Simulation summary

InAl₂P₃ (indium aluminum phosphide) [I-4m2, No. 119] by GFN1-xTB (tight binding) => lowest ω_opt(Γ) (< 0 if imaginary) 70.59 cm⁻¹
Mo₂CuB₂ (molybdenum copper boride) [Immm, No. 71] by MACE-MPA-0 (machine-learned potential) => lowest ω_opt(Γ) (< 0 if imaginary) 137.8 cm⁻¹
monoclinic As₂Se₃ [P2₁/c, No. 14], +0.75% biaxial strain in the (010) plane by r2SCAN+D3(BJ) => lowest ω_opt(Γ) (< 0 if imaginary) 19.22 cm⁻¹
Al₂In₃P₂Sb₃ [R3m, No. 160], +3% uniaxial strain along [1-100], other dimensions held by PET-OMat-S (machine-learned potential) => lowest ω_opt(Γ) (< 0 if imaginary) 27.17 cm⁻¹
CdPb₂S₂Se [P3m1, No. 156] by DFT-PBEsol => lowest ω_opt(Γ) (< 0 if imaginary) 48.91 cm⁻¹, lattice thermal conductivity at room temperature, averaged over x, y and z 1.138 W m-1 K-1, basal-plane (⊥ c) lattice thermal conductivity at room temperature 1.124 W m-1 K-1, lattice thermal conductivity parallel to c (300 K) 1.165 W m-1 K-1, direction-averaged lattice contribution to the thermal conductivity at room temperature with every element isotopically pure 1.139 W m-1 K-1
CdAl2O4 [Imma] by PET-OMat-S (machine-learned potential) => lowest ω_opt(Γ) (< 0 if imaginary) 78.34 cm⁻¹
Sc₃SeTe₂ [P-3m1, No. 164], -3% uniaxial strain along [0001] by DFT-PBEsol => lowest ω_opt(Γ) (< 0 if imaginary) 102.4 cm⁻¹
ZrRh2Cu [P4/mmm] by HSE12s => lowest ω_opt(Γ) (< 0 if imaginary) 140.0 cm⁻¹
La-Pd-Bi compound LaPdBi₂ [P4/nmm, No. 129] by DFT-HSE06 => lowest ω_opt(Γ) (< 0 if imaginary) 21.84 cm⁻¹
Na₂PdH₆ (sodium palladium hydride) [Fm-3m, No. 225] by PET-MAD-S 1.6 (machine-learned potential) => lowest ω_opt(Γ) (< 0 if imaginary) 163.0 cm⁻¹
NiAs-type AuSn, +2.4% biaxial strain in the (0001) plane, other dimensions held by PET-OMat-S (machine-learned potential) => lowest ω_opt(Γ) (< 0 if imaginary) 33.66 cm⁻¹
AsBi₂SbSc₄ [P2/m, No. 10] by DFT-r2SCAN => lowest ω_opt(Γ) (< 0 if imaginary) 65.11 cm⁻¹
Ag₂HgSSnTe₃ [Cm, No. 8] by DFT-PBEsol => lowest ω_opt(Γ) (< 0 if imaginary) 22.60 cm⁻¹
Ca-Y-Ir compound CaYIr₄ [F-43m, No. 216] by HISS => lowest ω_opt(Γ) (< 0 if imaginary) -33.81 cm⁻¹
Hf₃N (hafnium nitride) [P6₃22, No. 182] by PET-MAD-S 1.6 (machine-learned potential) => lowest ω_opt(Γ) (< 0 if imaginary) 88.56 cm⁻¹
Cd₂Mg₄Se₅Te [P1, No. 1], -1% uniaxial strain along [001] by DFT-PBEsol => lowest ω_opt(Γ) (< 0 if imaginary) 38.11 cm⁻¹, average high-frequency dielectric constant 5.699, mean long-wavelength refractive index 2.387